Computed values

crystal  symmetry  functional  result
LaNi2Ge2  I4/mmm  LDA  unit cell volume (10 atoms) 165.6 Å³
Ga₂Al₂GeO₈  C2/m, monoclinic  SevenNet-l3i5 (machine-learned potential)  unit cell volume (Z = 2) 276.2 Å³; volume per atom 10.62 Å³
rock-salt GeS  Fm3̄m, cubic  r²SCAN  unit cell volume 156.6 Å³; number of formula units Z 4
Ti3HfC3  Cmcm  r²SCAN  conventional cell volume (Z = 4) 339.2 Å³; volume per atom 12.11 Å³
LaPr₃  I4/mmm, tetragonal  r²SCAN  unit cell volume (Z = 2) 295.4 Å³
FeGaIn  Pmmm  PBEsol  unit cell volume 50.01 Å³; number of atoms in the cell 3
FeCoB₂  Pmn2₁, orthorhombic  PBEsol  unit-cell volume 61.57 Å³; number of formula units Z 2
rock-salt RbF  Fm-3m  PBE  cell volume V (Z = 4) 189.3 Å³; volume per atom 23.66 Å³
Na₂MgSc₄Si₈O₂₄  C2/m, monoclinic  r²SCAN  cell volume V 943.0 Å³; number of formula units Z 2
GdTiO₂S  P4/mmm, tetragonal  MACE-MPA-0 (machine-learned potential)  unit cell volume 73.45 Å³; number of atoms in the cell 5
Ra₄PtSe₃  P4/mmm, tetragonal  r2SCAN+rVV10  unit cell volume (Z = 1) 305.0 Å³
Sc6Sb2P  P-62m  r²SCAN  unit cell volume 193.8 Å³; number of formula units Z 1; volume per atom 21.53 Å³
hexagonal close-packed Ag  -  PBEsol  volume of the unit cell (2 atoms) 33.34 Å³; volume per atom 16.67 Å³
LaYSiN2O2  P3m1  PBEsol  cell volume 113.7 Å³; number of formula units Z 1; volume per atom 16.25 Å³
Ag₂PbNpCl₈  P1̄, triclinic  r2SCAN+rVV10  unit cell volume (Z = 1) 323.8 Å³
Zr₂CoNi  Amm2, orthorhombic  PET-OMat-S (machine-learned potential)  unit cell volume 131.7 Å³; number of formula units Z 2
GaBP2  P-4m2  PBEsol  unit cell volume (Z = 1) 61.87 Å³
KCuS  Pnma, orthorhombic  r²SCAN  unit-cell volume 359.2 Å³; number of formula units Z 4
Pb₂SeTe  P4/mmm, tetragonal  MACE-MPA-0 (machine-learned potential)  unit cell volume 132.1 Å³; number of formula units Z 1; volume per atom 33.03 Å³
TaMoC₂  R3̄m, rhombohedral  PET-OMat-S (machine-learned potential)  volume of the conventional unit cell (hexagonal axes) 129.9 Å³; number of atoms in the cell 12
GeSi₁₁  P1, triclinic  PET-OMAD-S (machine-learned potential)  volume of the conventional unit cell (12 atoms) 242.7 Å³; volume per atom 20.23 Å³
BaMg₂Cu₂  I4/mmm, tetragonal  MACE-MPA-0 (machine-learned potential)  volume of the conventional unit cell (10 atoms) 239.4 Å³
RbLuPtTeO7  Ima2  PBEsol  cell volume V 562.8 Å³; number of atoms in the cell 44
Sr₂Bi₂Se₇  Imma, orthorhombic  r²SCAN  unit cell volume 1353 Å³; number of atoms in the cell 44